| crystal | space group | functional | result |
|---|---|---|---|
| orthorhombic Sn3Si2 | Imm2 | GFN1-xTB (tight binding) | conventional cell volume 570.1 Å³; number of formula units Z 4 |
| orthorhombic KScSTe | Pmm2 | PBEsol | cell volume (4 atoms) 143.7 Å³; volume per atom 35.93 Å³ |
| hexagonal LuAgSn | P63mc | PBEsol | volume of the unit cell 132.4 Å³; number of formula units Z 2; volume per atom 22.06 Å³ |
| zinc-blende AlP | - | r2SCAN+D4 | cell volume (Z = 4) 162.4 Å³ |
| monoclinic Ba2TmBiO6 | C2/m | PBE | cell volume V 319.2 Å³; number of formula units Z 2; volume per atom 15.96 Å³ |
| tetragonal Ga5P2As2Sb | I-4m2 | GFN1-xTB (tight binding) | conventional cell volume 486.4 Å³; number of formula units Z 2 |
| monoclinic IrTe2 | C2/m | vdW-DF-cx | unit cell volume 718.5 Å³; number of atoms in the cell 30 |
| orthorhombic PbCu2Se2S | Cmc21 | r2SCAN | unit cell volume (Z = 4) 561.8 Å³; volume per atom 23.41 Å³ |